Calculated properties

Task: estimate the DFT-r2SCAN result for Gd3Ir7B2 (R-3m).
Answer: conventional cell volume (hexagonal axes, Z = 3) 570.2 Å³ and volume per atom 15.84 Å³

Q: What does PBE+D3 give for RbYTe2O6 (Pnma, No. 62)?
A: The volume of the unit cell (40 atoms) is 718.8 Å³.

Q: What does DFT-r2SCAN give for InGa2AlP4 (I-42m)?
A: The unit cell volume is 345.5 Å³ and the number of formula units Z is 2.

Task: estimate the r2SCAN+rVV10 result for Tl2YSb4O12Cl (Cm).
Answer: conventional cell volume 566.4 Å³ and number of atoms in the cell 40

Q: What does SevenNet-l3i5 (machine-learned potential) give for Lu3S4 (C2/m, No. 12)?
A: The cell volume V (14 atoms) is 320.1 Å³.

Q: What does r2SCAN+U give for MoPbO3 (Fd-3m, No. 227)?
A: The cell volume is 1146 Å³ and the number of formula units Z is 16.

Q: What does DFT-r2SCAN give for ThC2 (I4/mmm)?
A: The cell volume (6 atoms) is 92.52 Å³.

Q: What does DFT-r2SCAN give for HfBa2OS3 (Pnnm, No. 58)?
A: The conventional cell volume (28 atoms) is 759.1 Å³.

Task: estimate the rigid-ion Morse (force field) result for SrMgZn3O5 (Cm).
Answer: cell volume V 222.4 Å³ and number of formula units Z 2

Task: estimate the rVV10 result for MoPtSe4 (C2/m, No. 12).
Answer: volume of the conventional unit cell 266.4 Å³ and number of atoms in the cell 12

Task: estimate the PET-MAD-S 1.6 (machine-learned potential) result for Ir3RhAl4 (P2/m).
Answer: unit cell volume 110.5 Å³, number of atoms in the cell 8 and volume per atom 13.82 Å³

Task: estimate the PET-OMAD-S (machine-learned potential) result for MgHg2ZnTe4 (R3m).
Answer: unit-cell volume (hexagonal axes) 783.3 Å³, number of formula units Z 3 and volume per atom 32.64 Å³

Task: estimate the DFT (LDA) result for CdMgSe2 (Cm, No. 8).
Answer: conventional cell volume 214.2 Å³ and number of atoms in the cell 8

Task: estimate the SevenNet-l3i5 (machine-learned potential) result for PrAg2In (Fm-3m) (remark: not the ground state).
Answer: unit cell volume (16 atoms) 372.1 Å³

Task: estimate the DFT-r2SCAN result for YIr4Ge6 (I-42m).
Answer: conventional cell volume 390.7 Å³ and number of formula units Z 2

Task: estimate the r2SCAN+rVV10 result for Al2CdGeN4 (Pmn21, No. 31).
Answer: cell volume 186.1 Å³ and number of atoms in the cell 16

Q: What does r2SCAN+rVV10 give for ScCeBa3S6 (R-3c, No. 167)?
A: The unit cell volume (hexagonal axes, 66 atoms) is 1783 Å³ and the volume per atom is 27.02 Å³.

Task: estimate the PET-OMAD-S (machine-learned potential) result for InAu2Pd (I-4m2, No. 119).
Answer: unit cell volume (Z = 2) 135.7 Å³

Q: What does DFT-r2SCAN give for trigonal potassium fluorogermanate?
A: The conventional cell volume is 125.4 Å³ and the number of atoms in the cell is 9.

Q: What does OFR2 give for Pt5Mo (P-62m, No. 189)?
A: The volume of the conventional unit cell is 90.55 Å³, the number of atoms in the cell is 6 and the volume per atom is 15.09 Å³.

Task: estimate the DFT-r2SCAN result for SrLa2MgRu (P4/mmm).
Answer: volume of the unit cell 166.2 Å³ and number of atoms in the cell 5

Q: What does r2SCAN+rVV10 give for thulium monotelluride (Fm-3m, No. 225)?
A: The unit cell volume is 220.2 Å³ and the number of atoms in the cell is 8.

Task: estimate the r2SCAN+rVV10 result for HgCdSTe (Pmm2, No. 25).
Answer: cell volume 237.0 Å³ and number of atoms in the cell 8

Task: estimate the DFT (LDA) result for InRhTiMg (F-43m, No. 216).
Answer: unit cell volume 252.7 Å³ and number of formula units Z 4